Within SevenNet-0 (machine-learned potential), FeSbTa (space group No. 186) is found to have a cell volume (6 atoms) of 102.8 Å³ and a volume per atom of 17.13 Å³.
LuGaO3 (space group C2/m) was studied in MACE-MPA-0 (machine-learned potential), where its cell volume (Z = 4) equals 261.7 Å³ and its volume per atom equals 13.08 Å³.
Ag2Al7Ca2La (space group No. 166) was studied in PBEsol, where its cell volume (hexagonal axes, 36 atoms) equals 725.5 Å³.
Within PBEsol, CdLiSb (space group No. 216) is found to have a cell volume (12 atoms) of 289.9 Å³ and a volume per atom of 24.16 Å³.